{"formula": "Y0.25Sc0.75AlO3", "sg": "No. 62", "case": "random substitutional alloy", "xc": "r2SCAN meta-GGA", "mixing energy [meV/atom]": 13.4, "alloy interaction parameter [eV per shared site]": 0.356, "volumetric mass density [g/cm^3]": 4.56, "relative volume deviation from Vegard's law [%]": 0.3}
{"formula": "Li6InN3", "sg": "Cc", "xc": "r2SCAN meta-GGA", "volumetric mass density [g/cm^3]": 3.40, "signed distance to the hull of all other phases (positive above) [meV/atom]": 20, "cohesive energy [eV atom⁻¹]": 3.05}
{"formula": "cobalt trifluoride", "sg": "No. 21", "xc": "r²SCAN+U", "calculated Eg [eV]": 2.32}
{"formula": "Mo31SiS64", "sg": "P-6m2", "xc": "r²SCAN+rVV10", "V/N [A^3/atom]": 18.1}
{"formula": "amorphous Ta0.9Ca0.1O2.35 on GaN", "xc": "r2SCAN meta-GGA", "remark": "a learned potential made the glass", "dielectric film density [g/cm^3]": 6.526, "high-frequency dielectric constant of the insulator": 3.741}
{"formula": "Sn2SeS", "sg": "No. 31", "xc": "r²SCAN+rVV10", "elastic stiffness C11 [GPa]": 80.6, "elastic stiffness C12 [GPa]": 14.0, "elastic stiffness C13 [GPa]": 32.6, "elastic stiffness C22 [GPa]": 54.4, "elastic stiffness C23 [GPa]": 17.4, "elastic stiffness C33 [GPa]": 36.0}
{"formula": "hafnium aluminum carbide Hf2Al3C4", "sg": "No. 194", "xc": "r2SCAN meta-GGA", "CIELAB lightness L*": 65, "CIELAB red-green coordinate a*": 1, "CIE 1976 b* coordinate": -2, "chroma C*": 2}
{"formula": "yttrium fluoride", "case": "migration of the yttrium vacancy, orthorhombic, q = -3", "xc": "HSE06 hybrid DFT", "remark": "In 64 sites r2SCAN's value is 2.99 eV, so it may not be converged with the cell's size; r2SCAN's value in the smaller cell, where this and the later corrections are taken, differs from the larger cell's by 0.21 eV; not checked against measurements", "hopping barrier ΔEm for the second-shortest site-to-site jump (3.85 Å) [eV]": 2.64}
{"formula": "BaMg3(CO3)4", "sg": "R32", "xc": "HSE06 hybrid DFT", "calculated minimum direct band gap [eV]": 6.86, "calculated Eg (with SOC) [eV]": 6.81}
{"formula": "copper scandium oxide CuScO", "sg": "No. 147", "xc": "r2SCAN meta-GGA", "volumetric mass density [g/cm^3]": 5.20, "signed distance to the hull of all other phases (positive above) [meV/atom]": 118, "cohesive energy [eV atom⁻¹]": 5.71, "N(EF) [per eV per atom]": 0.30}
{"formula": "calcium arsenide CaAs2", "sg": "No. 63", "xc": "r2SCAN meta-GGA", "average QTAIM atomic volume of Ca [Å3]": 13.5, "average QTAIM atomic volume of As [Å3]": 26.9}
{"formula": "barium strontium manganese selenide BaSrMnSe3", "sg": "No. 62", "case": "600 K", "xc": "r²SCAN+rVV10", "50% thermal conductivity accumulation frequency at 100 nm grain size [1/cm]": 46, "90% thermal conductivity accumulation frequency at 100 nm grain size [1/cm]": 108}
{"formula": "AgSbO3", "sg": "C2/m", "xc": "r2SCAN meta-GGA", "specific heat at constant volume at 298 K [kJ/(kg K)]": 0.348}
{"formula": "Mg2Cd4S3Se3", "sg": "No. 156", "case": "+2% biaxial (0001) strain at constant perpendicular cell length", "xc": "r2SCAN meta-GGA", "wavenumber of the lowest-lying optical phonon at the Brillouin zone centre (negative if imaginary) [1/cm]": 26.00, "mean electronic dielectric constant ε∞": 5.197, "isotropically averaged refractive index n(λ → ∞)": 2.280}
{"formula": "Ti-Mn compound Ti5Mn3", "sg": "No. 123", "xc": "r2SCAN meta-GGA", "CIELAB lightness L*": 78, "CIELAB red-green coordinate a*": 0.00, "CIE 1976 b* coordinate": 0.00, "chroma C*": 1}
{"formula": "La-Cu compound LaCu5", "sg": "No. 216", "xc": "OFR2", "density of states within about 0.2 eV of the Fermi energy [states/eV per atom]": 0.495}